{"formula": "TiNi6In", "sg": "P4/mmm", "xc": "r2SCAN", "hyperbolic spectral bandwidth Δ(ħω) [eV]": 0.00, "mean imaginary dielectric constant ε₂ due to interband transitions at wavelengths of 800 to 2500 nm": 54}
{"formula": "Ga1 P2 Ti6", "sg": "#189", "xc": "r2SCAN", "hyperbolic spectral bandwidth Δ(ħω) [eV]": 0.00, "mean imaginary dielectric constant ε₂ due to interband transitions at wavelengths of 800 to 2500 nm": 38}